{"compound": "HfFeGe", "space_group": "P63/mmc, no. 194", "method": "rSCAN", "remark": "doubtful: it includes the strain energy of another functional's geometry", "E_form [eV/atom]": -0.31}
{"compound": "CaPt2AlSi", "space_group": "P4/nmm, no. 129", "method": "r2SCAN meta-GGA", "E_form [eV/atom]": -1.09}